cubic Nb3As (Pm-3n) / HSE06 (remark: doubtful) / D(E) averaged from about 0.2 eV below to about 0.2 eV above E_F: 0.305 states/eV per atom
YbPd(110) on NbP(001) / r2SCAN+rVV10 / minimum interfacial distance: 2.64 Å
trigonal PdV2SrSe8 (P-3) / PBEsol / calculated band-gap energy: 0.20 eV
rhombohedral AlZnCuBa (R3m) / r2SCAN (remark: metallic, and in good metals electrons carry most of the heat) / electronic thermal conductivity from the Wiedemann–Franz law at 300 K: 24 W/(m K) / Pugh's ratio B/G: 2.21 / longitudinal wave speed c_L: 3.94 km s⁻¹ / transverse sound velocity: 2.09 km s⁻¹ / average acoustic velocity: 2.34 km s⁻¹ / Debye temperature: 241 K / theoretical minimum κ_L: 0.54 W/(m K)
trigonal CeCrAs2O8 (P-3) / r2SCAN+U / first-neighbor distance r(As–O): 1.68 Å / first-neighbor distance r(Cr–O): 1.96 Å / first-neighbor distance r(Ce–O): 2.65 Å
trigonal Cd5ZnSeSTe4 (P3m1), 2/2 superlattice / PBEsol / average volume per atom: 30.5 Å³ per atom
olivine-type Mg2SiSe4 / r2SCAN / electron m* (∥ b): 0.32 m_e / electron effective mass along a: 0.39 m_e / electron effective mass along [001]: 1.6 m_e
orthorhombic In2ScY2 (Immm) / PBEsol / wavenumber of the lowest-lying optical phonon at the Brillouin zone centre (negative if imaginary): 50.10 cm-1 / dimensionless electron–phonon coupling λ_el-ph: 0.400 / mean free path l_e of conduction electrons at 300 K: 3.086 nm
monoclinic Rb2N2Te (C2/c) / r2SCAN+rVV10 / E_hull: 0.0 meV per atom / cohesion energy: 3.52 eV/atom / D_calc: 3.52 g/cm³ / spin-orbit-corrected formation energy per atom: -0.764 eV/atom
orthorhombic ordered Sn0.5Ge0.5O2 (Cmmm), Fe substitutional on Ge, 1 out of 8 / HSE06 / calculated HOMO-LUMO gap: 1.383 eV / net spin magnetization integrated over the cell: 4 μ_B / max. atomic spin moment m_s: 3.455 μ_B
Fm-3m BaS(100) on P42/mnm MgH2(100) / r2SCAN+rVV10 with HSE06 band edges / valence band offset E_v(film) − E_v(substrate): 0.331 eV / conduction band offset E_c(film) − E_c(substrate): -1.48 eV
trigonal ReLiNaF6 (P-31c) / r2SCAN / heat of formation: -2.72 eV/atom
Cd3PCl3 (P-3m1) / r2SCAN+rVV10 / in-plane (ab) electron effective mass: 0.27 m_e / electron effective mass along [001]: 0.30 m_e
tetragonal Au2LaO4 (I41/a) / r2SCAN / average volume per atom: 14.1 Å³ per atom
orthorhombic GaFe6B2 (Immm) / r2SCAN / average Bader charge of Fe: 0.27 e / average Bader charge of Ga: -0.11 e / average Bader charge of B: -0.74 e
monoclinic CaLi2Br4 (C2/m) / r2SCAN+rVV10 / first-neighbor distance r(Li–Br): 2.48 Å / first-neighbor distance r(Ca–Br): 2.88 Å
monoclinic Tl2HSeBr (P21/m), (001) biaxial strain, ε_∥ = +2.4%, ε_⊥ = 0 / r2SCAN (remark: without LO-TO splitting) / maximum zone-center phonon frequency (no LO-TO splitting): 2348 cm-1
Ca2Pt4Zn5 (Fmmm) / r2SCAN / width of the hyperbolic region: 0.00 eV / average interband contribution to Im(ε) in the 800–2500 nm range: 41
orthorhombic HfSc2N3 (Immm) / r2SCAN / minimum plasma energy over polarizations: 5.66 eV / intermediate-to-maximum principal plasma frequency ratio: 0.98 / solar absorptance of a flat surface: 37 % / daylight transmittance at a film thickness of 10 nm: 95 % / −Re(ε)/Im(ε) at a wavelength of 633 nm: 2.71 / R(633 nm): 71 %
rhombohedral HgIrAc2 (R-3m) / r2SCAN / lightness in the CIE L*a*b* color space: 80 / a* value: -1 / color parameter b*: 7 / colour coordinate C* (CIELAB): 7
trigonal MoVP2 (P-3m1) / r2SCAN / C11: 313 GPa / C12: 101 GPa / C13: 151 GPa / C33: 453 GPa / C44: 230 GPa / C14: 4.4 GPa
rhombohedral GaScNa2Br6 (R3) / HSE06 / calculated band-gap energy: 3.38 eV
trigonal Rh2Ba6Te (P-31m) / r2SCAN / C11: 31.8 GPa / C12: 18.2 GPa / C13: 12.5 GPa / C33: 27.6 GPa / C44: 7.1 GPa / C15: -3.4 GPa
zinc blende magnesium selenide (F-43m), (001) biaxial strain, ε = +1.5% / r2SCAN+D3(BJ) / wavenumber of the lowest-lying optical phonon at the Brillouin zone centre (negative if imaginary): 270.8 cm-1 / one-third of the trace of the high-frequency dielectric tensor: 4.247 / n_∞ (orientational average): 2.061 / birefringence (n_e − n_o): -0.007 [experiment: unstrained MgSe (phase not stated): refractive index = 2.42 (at 589 nm); unstrained MgSe (rock-salt, Fm-3m): electronic permittivity = 5.95]
trigonal PaKCsBr6 (P-31c) / r2SCAN+rVV10 / m(Pa): 0.97 μ_B
Y2Rh5Zn5 (Pmmm) / r2SCAN / heat of formation: -0.57 eV/atom
monoclinic C2H10As2N2O4 (C2/c), Cl substitutional on O, crystallographic site 8f, atomic coordinates (0.2, 0.1, 0.2) / r2SCAN+rVV10 with HSE06 band edges / number of unpaired electrons (q = +1): 0.00 / number of unpaired electrons (q = 0): 1 / number of unpaired electrons (q = -1): 0.00
rhombohedral Ge3As2Se6 (R-3m) / HSE06 with spin–orbit coupling / thermopower S (undoped, T = 600 K): 42 uV/K / thermopower S (undoped, T = 900 K): 31 uV/K
bixbyite In2O3 (Ia-3), Be on In's site, site 24d at 0.28 0 0.25 / r2SCAN with HSE06 band edges / (2+/3+) charge transition level above the VBM: 0.45 eV / (2+/3+) charge transition level below the CBM: 2.15 eV / (+/2+) charge transition level above the VBM: 0.87 eV / (+/2+) charge transition level below the CBM: 1.73 eV / (0/+) charge transition level above the VBM: 1.35 eV / (0/+) charge transition level below the CBM: 1.24 eV
monoclinic Ga4ZnMgO8 (C2/m), neutral O interstitial, supercell size: 28 atoms, reference: pure elements / LDA (remark: doubtful: it includes the strain energy of another functional's geometry) / formation enthalpy: 1.91 eV
tetragonal Al4Zn3CuCa2 (P-4m2) / r2SCAN / bare conduction-electron plasma energy E_p: 6.10 eV / lowest principal unscreened plasma frequency: 5.81 eV / first (lowest) plasmon energy: 13.15 eV / −Re(ε)/Im(ε) at a wavelength of 633 nm: 0.14 / percentage of solar radiation absorbed by an opaque slab: 34 % / daylight transmission at 10 nm thickness: 26 %
cubic HgTa3 (Pm-3n) / SevenNet-l3i5 (machine-learned potential) / wavenumber of the lowest-lying optical phonon at the Brillouin zone centre (negative if imaginary): -43.29 cm-1